Calculated properties

SnGa2Sb (space group No. 122) / r²SCAN+rVV10 / plasma frequency: 4.22 eV / rms Fermi velocity ⟨v_F²⟩^(1/2): 6.13 ×10⁵ m/s / interconnect figure of merit ρλ: 19.1 ×10⁻¹⁶ Ω m² / smallest intraband plasma frequency: 4.08 eV / plasma frequency along the direction where it is highest: 4.50 eV / figure of merit ρλ along the optimal transport axis: 17.8 ×10⁻¹⁶ Ω m²
CuSr2IO6 (space group No. 87) / DFT-r2SCAN / plasma frequency: 1.30 eV / rms Fermi velocity ⟨v_F²⟩^(1/2): 3.00 ×10⁵ m/s / interconnect figure of merit ρλ: 101 ×10⁻¹⁶ Ω m² / smallest intraband plasma frequency: 1.23 eV / plasma frequency along the direction where it is highest: 1.34 eV / figure of merit ρλ along the optimal transport axis: 85.6 ×10⁻¹⁶ Ω m²
manganese aluminum (MnAl) (space group No. 129) / DFT-r2SCAN / plasma frequency: 4.07 eV / rms Fermi velocity ⟨v_F²⟩^(1/2): 4.79 ×10⁵ m/s / interconnect figure of merit ρλ: 14.8 ×10⁻¹⁶ Ω m² / smallest intraband plasma frequency: 2.95 eV / plasma frequency along the direction where it is highest: 4.53 eV / figure of merit ρλ along the optimal transport axis: 12.1 ×10⁻¹⁶ Ω m²
Ga3InZn4Ca2 (space group No. 115) / DFT-r2SCAN / plasma frequency: 6.01 eV / rms Fermi velocity ⟨v_F²⟩^(1/2): 9.14 ×10⁵ m/s / interconnect figure of merit ρλ: 12.9 ×10⁻¹⁶ Ω m² / smallest intraband plasma frequency: 5.47 eV / plasma frequency along the direction where it is highest: 6.27 eV / figure of merit ρλ along the optimal transport axis: 11.7 ×10⁻¹⁶ Ω m²
Nb4W3Mo (space group Pmmm) / DFT-r2SCAN / plasma frequency: 7.64 eV / rms Fermi velocity ⟨v_F²⟩^(1/2): 8.39 ×10⁵ m/s / interconnect figure of merit ρλ: 7.41 ×10⁻¹⁶ Ω m² / smallest intraband plasma frequency: 7.02 eV / plasma frequency along the direction where it is highest: 8.13 eV / figure of merit ρλ along the optimal transport axis: 6.48 ×10⁻¹⁶ Ω m²
Al5Co2La (space group No. 71) / DFT-r2SCAN / plasma frequency: 4.12 eV / rms Fermi velocity ⟨v_F²⟩^(1/2): 4.56 ×10⁵ m/s / interconnect figure of merit ρλ: 13.9 ×10⁻¹⁶ Ω m² / smallest intraband plasma frequency: 3.15 eV / plasma frequency along the direction where it is highest: 4.87 eV / figure of merit ρλ along the optimal transport axis: 10.0 ×10⁻¹⁶ Ω m²
In3Y5 (space group No. 65) / DFT-r2SCAN / plasma frequency: 2.01 eV / rms Fermi velocity ⟨v_F²⟩^(1/2): 2.57 ×10⁵ m/s / interconnect figure of merit ρλ: 33.3 ×10⁻¹⁶ Ω m² / smallest intraband plasma frequency: 1.39 eV / plasma frequency along the direction where it is highest: 2.31 eV / figure of merit ρλ along the optimal transport axis: 24.7 ×10⁻¹⁶ Ω m²
Ba2Rh2Ga3 (space group P21/c) / DFT-r2SCAN / plasma frequency: 2.21 eV / rms Fermi velocity ⟨v_F²⟩^(1/2): 2.78 ×10⁵ m/s / interconnect figure of merit ρλ: 30.1 ×10⁻¹⁶ Ω m² / smallest intraband plasma frequency: 2.09 eV / plasma frequency along the direction where it is highest: 2.36 eV / figure of merit ρλ along the optimal transport axis: 24.3 ×10⁻¹⁶ Ω m²
La2CoPt (space group Amm2) / DFT-r2SCAN / plasma frequency: 2.75 eV / rms Fermi velocity ⟨v_F²⟩^(1/2): 3.47 ×10⁵ m/s / interconnect figure of merit ρλ: 23.7 ×10⁻¹⁶ Ω m² / smallest intraband plasma frequency: 2.48 eV / plasma frequency along the direction where it is highest: 3.00 eV / figure of merit ρλ along the optimal transport axis: 21.2 ×10⁻¹⁶ Ω m²
ScZrIr (space group Pnma) / DFT-r2SCAN / plasma frequency: 2.83 eV / rms Fermi velocity ⟨v_F²⟩^(1/2): 2.64 ×10⁵ m/s / interconnect figure of merit ρλ: 17.4 ×10⁻¹⁶ Ω m² / smallest intraband plasma frequency: 2.28 eV / plasma frequency along the direction where it is highest: 3.57 eV / figure of merit ρλ along the optimal transport axis: 11.4 ×10⁻¹⁶ Ω m²
PtPdSc2 (space group No. 225) / DFT-r2SCAN / plasma frequency: 6.11 eV / rms Fermi velocity ⟨v_F²⟩^(1/2): 6.66 ×10⁵ m/s / interconnect figure of merit ρλ: 9.01 ×10⁻¹⁶ Ω m²
BaAg3 (space group Pmmn) / DFT-r2SCAN / plasma frequency: 4.10 eV / rms Fermi velocity ⟨v_F²⟩^(1/2): 6.56 ×10⁵ m/s / interconnect figure of merit ρλ: 21.1 ×10⁻¹⁶ Ω m² / smallest intraband plasma frequency: 2.02 eV / plasma frequency along the direction where it is highest: 5.22 eV / figure of merit ρλ along the optimal transport axis: 14.5 ×10⁻¹⁶ Ω m²
Sn2IrCa2 (space group No. 12) / DFT-r2SCAN / plasma frequency: 3.33 eV / rms Fermi velocity ⟨v_F²⟩^(1/2): 4.51 ×10⁵ m/s / interconnect figure of merit ρλ: 21.9 ×10⁻¹⁶ Ω m² / smallest intraband plasma frequency: 2.28 eV / plasma frequency along the direction where it is highest: 4.34 eV / figure of merit ρλ along the optimal transport axis: 13.7 ×10⁻¹⁶ Ω m²
Ir3NiLa6 (space group No. 11) / DFT-r2SCAN / plasma frequency: 1.96 eV / rms Fermi velocity ⟨v_F²⟩^(1/2): 2.54 ×10⁵ m/s / interconnect figure of merit ρλ: 35.1 ×10⁻¹⁶ Ω m² / smallest intraband plasma frequency: 1.83 eV / plasma frequency along the direction where it is highest: 2.06 eV / figure of merit ρλ along the optimal transport axis: 33.0 ×10⁻¹⁶ Ω m²
rhodium diselenide (RhSe2) (space group No. 62) / DFT-r2SCAN / plasma frequency: 0.72 eV / rms Fermi velocity ⟨v_F²⟩^(1/2): 1.57 ×10⁵ m/s / interconnect figure of merit ρλ: 163 ×10⁻¹⁶ Ω m² / smallest intraband plasma frequency: 0.64 eV / plasma frequency along the direction where it is highest: 0.77 eV / figure of merit ρλ along the optimal transport axis: 143 ×10⁻¹⁶ Ω m²
InAgZr6 (space group No. 200) / DFT-r2SCAN / plasma frequency: 3.23 eV / rms Fermi velocity ⟨v_F²⟩^(1/2): 3.03 ×10⁵ m/s / interconnect figure of merit ρλ: 15.7 ×10⁻¹⁶ Ω m²
Ni2ZrLaP2 (space group No. 164) / DFT-r2SCAN / plasma frequency: 3.37 eV / rms Fermi velocity ⟨v_F²⟩^(1/2): 3.35 ×10⁵ m/s / interconnect figure of merit ρλ: 16.1 ×10⁻¹⁶ Ω m² / smallest intraband plasma frequency: 2.40 eV / plasma frequency along the direction where it is highest: 3.77 eV / figure of merit ρλ along the optimal transport axis: 14.0 ×10⁻¹⁶ Ω m²
Ga2CuPt2La (space group No. 65) / DFT-r2SCAN / plasma frequency: 5.19 eV / rms Fermi velocity ⟨v_F²⟩^(1/2): 5.96 ×10⁵ m/s / interconnect figure of merit ρλ: 11.6 ×10⁻¹⁶ Ω m² / smallest intraband plasma frequency: 3.86 eV / plasma frequency along the direction where it is highest: 6.57 eV / figure of merit ρλ along the optimal transport axis: 8.17 ×10⁻¹⁶ Ω m²
Ti5Ge3N (space group No. 193) / DFT-r2SCAN / plasma frequency: 2.51 eV / rms Fermi velocity ⟨v_F²⟩^(1/2): 2.59 ×10⁵ m/s / interconnect figure of merit ρλ: 21.3 ×10⁻¹⁶ Ω m² / smallest intraband plasma frequency: 2.20 eV / plasma frequency along the direction where it is highest: 3.04 eV / figure of merit ρλ along the optimal transport axis: 15.0 ×10⁻¹⁶ Ω m²
Rh4CaSb2 (space group No. 136) / DFT-r2SCAN / plasma frequency: 3.80 eV / rms Fermi velocity ⟨v_F²⟩^(1/2): 4.17 ×10⁵ m/s / interconnect figure of merit ρλ: 14.8 ×10⁻¹⁶ Ω m² / smallest intraband plasma frequency: 2.68 eV / plasma frequency along the direction where it is highest: 5.38 eV / figure of merit ρλ along the optimal transport axis: 7.32 ×10⁻¹⁶ Ω m²
Rh3Ca2Si5 (space group No. 15) / DFT-r2SCAN / plasma frequency: 1.98 eV / rms Fermi velocity ⟨v_F²⟩^(1/2): 2.98 ×10⁵ m/s / interconnect figure of merit ρλ: 42.6 ×10⁻¹⁶ Ω m² / smallest intraband plasma frequency: 1.74 eV / plasma frequency along the direction where it is highest: 2.39 eV / figure of merit ρλ along the optimal transport axis: 31.7 ×10⁻¹⁶ Ω m²
CuNi2Sc (space group No. 123) / DFT-r2SCAN / plasma frequency: 2.81 eV / rms Fermi velocity ⟨v_F²⟩^(1/2): 3.44 ×10⁵ m/s / interconnect figure of merit ρλ: 32.1 ×10⁻¹⁶ Ω m² / smallest intraband plasma frequency: 2.75 eV / plasma frequency along the direction where it is highest: 2.84 eV / figure of merit ρλ along the optimal transport axis: 27.0 ×10⁻¹⁶ Ω m²
FeYLa2Sr (space group No. 123) / DFT-r2SCAN / plasma frequency: 1.99 eV / rms Fermi velocity ⟨v_F²⟩^(1/2): 2.72 ×10⁵ m/s / interconnect figure of merit ρλ: 35.9 ×10⁻¹⁶ Ω m² / smallest intraband plasma frequency: 1.57 eV / plasma frequency along the direction where it is highest: 2.64 eV / figure of merit ρλ along the optimal transport axis: 21.0 ×10⁻¹⁶ Ω m²
AuZr4Ge (space group No. 124) / DFT-r2SCAN / plasma frequency: 2.93 eV / rms Fermi velocity ⟨v_F²⟩^(1/2): 2.72 ×10⁵ m/s / interconnect figure of merit ρλ: 17.2 ×10⁻¹⁶ Ω m² / smallest intraband plasma frequency: 2.44 eV / plasma frequency along the direction where it is highest: 3.72 eV / figure of merit ρλ along the optimal transport axis: 11.3 ×10⁻¹⁶ Ω m²
FeMnTiSb (space group No. 216) / DFT-r2SCAN / plasma frequency: 3.28 eV / rms Fermi velocity ⟨v_F²⟩^(1/2): 2.60 ×10⁵ m/s / interconnect figure of merit ρλ: 14.7 ×10⁻¹⁶ Ω m² / spin polarization P of the electric current: 18 %
TiCuZnSn (space group Pmmm) / DFT-r2SCAN / plasma frequency: 4.39 eV / rms Fermi velocity ⟨v_F²⟩^(1/2): 5.42 ×10⁵ m/s / interconnect figure of merit ρλ: 14.9 ×10⁻¹⁶ Ω m² / smallest intraband plasma frequency: 4.01 eV / plasma frequency along the direction where it is highest: 4.73 eV / figure of merit ρλ along the optimal transport axis: 12.8 ×10⁻¹⁶ Ω m²
InZn8Au2 (space group No. 12) / DFT-r2SCAN / plasma frequency: 6.55 eV / rms Fermi velocity ⟨v_F²⟩^(1/2): 10.4 ×10⁵ m/s / interconnect figure of merit ρλ: 12.8 ×10⁻¹⁶ Ω m² / smallest intraband plasma frequency: 5.30 eV / plasma frequency along the direction where it is highest: 7.16 eV / figure of merit ρλ along the optimal transport axis: 11.1 ×10⁻¹⁶ Ω m²
Zn4Ni5Mo (space group No. 123) / DFT-r2SCAN / plasma frequency: 4.81 eV / rms Fermi velocity ⟨v_F²⟩^(1/2): 4.92 ×10⁵ m/s / interconnect figure of merit ρλ: 11.5 ×10⁻¹⁶ Ω m² / smallest intraband plasma frequency: 4.74 eV / plasma frequency along the direction where it is highest: 4.95 eV / figure of merit ρλ along the optimal transport axis: 10.9 ×10⁻¹⁶ Ω m²
Sc3Ni4Zn (space group R-3m) / DFT-r2SCAN / plasma frequency: 5.18 eV / rms Fermi velocity ⟨v_F²⟩^(1/2): 4.75 ×10⁵ m/s / interconnect figure of merit ρλ: 9.13 ×10⁻¹⁶ Ω m² / smallest intraband plasma frequency: 5.10 eV / plasma frequency along the direction where it is highest: 5.33 eV / figure of merit ρλ along the optimal transport axis: 8.81 ×10⁻¹⁶ Ω m²
Sc3SiC (space group Pm-3m) / DFT-r2SCAN / plasma frequency: 3.15 eV / rms Fermi velocity ⟨v_F²⟩^(1/2): 3.71 ×10⁵ m/s / interconnect figure of merit ρλ: 18.9 ×10⁻¹⁶ Ω m²
PdSbS (space group No. 29) / DFT-r2SCAN / plasma frequency: 3.02 eV / rms Fermi velocity ⟨v_F²⟩^(1/2): 3.61 ×10⁵ m/s / interconnect figure of merit ρλ: 22.3 ×10⁻¹⁶ Ω m² / smallest intraband plasma frequency: 2.64 eV / plasma frequency along the direction where it is highest: 3.53 eV / figure of merit ρλ along the optimal transport axis: 16.9 ×10⁻¹⁶ Ω m²
IrLaCaO6 (space group No. 163) / DFT-r2SCAN / plasma frequency: 0.95 eV / rms Fermi velocity ⟨v_F²⟩^(1/2): 1.01 ×10⁵ m/s / interconnect figure of merit ρλ: 59.4 ×10⁻¹⁶ Ω m² / smallest intraband plasma frequency: 0.92 eV / plasma frequency along the direction where it is highest: 1.01 eV / figure of merit ρλ along the optimal transport axis: 52.3 ×10⁻¹⁶ Ω m²